Simulation summary

r²SCAN gives HfAlSi (Cmcm) a nearest neighbours (Si–Si) of 2.61 Å, a nearest neighbours (Al–Al) of 2.68 Å and a nearest neighbours (Hf–Si) of 2.71 Å.
r²SCAN predicts that GdSbS (P4/nmm) has a net magnetic moment of 0.00 μB per atom.
r2SCAN+rVV10 gives C18H24Au2Cl2N8P2 (P-1) an electrons per atom (filled shells, Au 5d) of 9.6, a band centre from the valence band top (filled shells, Au 5d) of -2.70 eV, an electrons per atom (filled shells, C 2p) of 2.9, a band centre from the valence band top (filled shells, C 2p) of -4.96 eV, an electrons per atom (filled shells, P 3p) of 2.7 and a band centre from the valence band top (filled shells, P 3p) of -4.94 eV.
r2SCAN+rVV10 with HSE06 band edges gives Cl_S in Cs₂Ni₃S₄ (P6₃/mmc) (Wyck. 4e, frac. coords [0, 0, 0.15]) (remark: further charges may be stable) a unpaired electrons (charge +1) of 0.00, a unpaired electrons (charge 0) of 1 and a unpaired electrons (charge -1) of 0.00.
HSE predicts that AgCuZnSiSe4 (I-4) has a lowest optical phonon at the zone centre (negative if imaginary) of 50.41 cm⁻¹.
TASK predicts that AgBi2PO6 (P2/m) has a hole mass (harmonic mean over directions) of 1.610 m_e.
r²SCAN predicts that La₄CoAu₃ (P4/mmm) has a resistivity times mean free path along worst axis of 29.1 ×10⁻¹⁶ Ω m².
r²SCAN predicts that Ba₃CaO₄ (Amm2) has an electron density of states mass of 0.82 m_e, an effective density of conduction states at 300 K of 1.9e+19 per cm³, a distance to the next conduction band of 0.18 eV, a hole mass of 1.0 m_e, a hole density of states mass of 2.4 m_e and an effective density of valence states at 300 K of 9.5e+19 per cm³.